Calculated properties

compound	space group	case	method	volume [Å³ per atom]
MgZn₄Se₂Te₃	I-4m2, no. 119	under uniaxial strain of -1.2% in the [001] direction	hybrid DFT (HSE06)	27
YGa₄	Imma, no. 74	-	DFT (r2SCAN)	19
Ti2Fe2RuIrGa2	P-4m2	-	DFT (r2SCAN)	13
Rb₂F₁₃	P-1, no. 2	-	DFT (r2SCAN)	16